DFT results

Calculations on Hf on Si's site in amorphous Hf2Si2O5N2 (mean over sites) with HSE06 (remark: this method missed its lab check in oxides; a learned potential made the glass; only 1 of 6 sites gave a value) yield a vertical level above valence band (charge 0 to +1) of -0.08 eV and a vertical level below conduction band (charge 0 to +1) of 4.71 eV.

Calculations on calcium ruthenium gallium boride (CaRu$_{2}$Ga$_{2}$B) (P4/mmm) with r2SCAN yield an electrons per atom (filled shells, Ru 4d) of 7.4, a band centre from the Fermi level (filled shells, Ru 4d) of -2.57 eV, an electrons per atom (filled shells, Ga 4s) of 1.2, a band centre from the Fermi level (filled shells, Ga 4s) of -6.85 eV, an electrons per atom (filled shells, Ga 4p) of 2.2 and a band centre from the Fermi level (filled shells, Ga 4p) of -2.95 eV.

With r²SCAN+rVV10, we obtain for sodium barium zinc antimonide (Na$_{2}$BaZnSb$_{2}$) (Pmc2$_{1}$) an electrons per atom (filled shells, Sb 5p) of 4.7 and a band centre from the valence band top (filled shells, Sb 5p) of -1.63 eV.

Calculations on a Se-site vacancy in copper germanium selenide (Cc) (site 4a at 0.39 0.42 0.13, in the growth that favours it most) with r²SCAN with HSE06 band edges (remark: further charges may be stable) yield a formation energy with Fermi level in mid gap of 1.31 eV.

With r2SCAN, we obtain for HfZr$_{2}$NiRh$_{2}$Al$_{3}$ (Amm2) a shear modulus of 62.0 GPa, a Young's modulus of 165 GPa, a Poisson ratio of 0.33, a density of 7.86 g/cm³, a hydrostatic bulk modulus of 159 GPa and a universal anisotropy index of 1.4.

With MACE-MPA-0 (machine-learned potential), we obtain for the Ba-Sr-Pd-Ga compound BaSrPd$_{2}$Ga$_{2}$ (P$\bar{3}$m1) a lowest optical phonon at the zone centre (negative if imaginary) of 52.34 cm⁻¹.

Calculations on the Pd-Ag-Zn compound PdAg$_{3}$Zn$_{4}$ (Pmna) with r2SCAN yield an interband ε2 (3 eV) of 10 and an interband ε2 (5 eV) of 3.9.

Calculations on barium gallium silicide (BaGaSi) (P$\bar{6}$m2) with r2SCAN yield a states at the Fermi level of 0.40 per eV per atom.

Calculations on barium yttrium rhenium oxide (Ba$_{4}$YRe$_{2}$O$_{12}$) (R$\bar{3}$m) with r2SCAN yield a plasma frequency of 0.77 eV, a rms Fermi velocity of 1.18 ×10⁵ m/s, a resistivity times mean free path of 105 ×10⁻¹⁶ Ω m², a lowest plasma frequency of 0.70 eV, a highest plasma frequency of 0.81 eV and a resistivity times mean free path along best axis of 101 ×10⁻¹⁶ Ω m².

With r²SCAN + spin-orbit coupling, we obtain for negative charge carriers (e⁻) in ordered Na$_{0.5}$Li$_{1.5}$Si$_{3}$ (Pnma) (remark: The undoped crystal's own electrons and holes change the coefficient by 10 μV/K or more up to 10¹⁸ per cm³ at 300 K, up to 10¹⁹ at 600 K and up to 10²⁰ at 900 K, and the second set's often at heavier doping and lower temperature too. Those values, of which some even have their sign reversed, hang on the gap, and on giving electrons and holes the same relaxation time. r2SCAN usually makes a gap too narrow. HSE06 gives these bands a gap of 0.47 eV) a Seebeck coefficient at 600 K (doping 1e+19 per cm³) of -203 μV/K, a Seebeck coefficient at 600 K (doping 1e+20 per cm³) of -257 μV/K and a Seebeck coefficient at 600 K (doping 1e+21 per cm³) of -92 μV/K.

With r²SCAN+rVV10 with HSE06 band edges, we obtain for an O dopant on an As site in barium silver arsenide (BaAgAs) (P6$_{3}$/mmc) (in the growth that favours it most) a formation energy with Fermi level at valence band top (charge +1) of 2.90 eV, a formation energy with Fermi level at valence band top (charge 0) of 3.17 eV and a formation energy with Fermi level at valence band top (charge -1) of 3.62 eV.

Calculations on an isolated sheet of ZrS$_{2}$I$_{2}$ (C2/m) (4 layers) with rVV10 yield a cleavage energy of 0.3 J/m².

With r2SCAN, we obtain for gold tin fluoride (AuSnF) (C2) a mean Bader charge (Au) of -0.49 e, a mean Bader charge (Sn) of 1.30 e and a mean Bader charge (F) of -0.80 e.

With r²SCAN+rVV10, we obtain for sodium barium uranium sulfide (Na$_{2}$BaU$_{2}$S$_{7}$) (I4/mmm) a sizes of spin moments (with spin-orbit coupling, U) of 1.07 μB.

Calculations on Sc4Ru3Si (P4/mmm) with r2SCAN yield a unscreened plasma energy of free electrons of 5.49 eV, a least unscreened plasma energy over polarisations of 3.44 eV, a lowest plasmon of 12.53 eV, a plasmonic quality −ε1/ε2 at 633 nm of 0.02, a sunlight absorbed by an opaque piece of 43 % and a daylight through a 10 nm film of 29 %.

With r²SCAN+U, we obtain for CoTi$_{2}$O$_{2}$(PO$_{4}$)$_{2}$ (P2$_{1}$/c) (at 600 K) a cubic forces at classical thermal displacements percent of harmonic of 19, a four phonon percent of heat carrying phonons scattering of 15 and a tunnelling percent of conductivity of 32.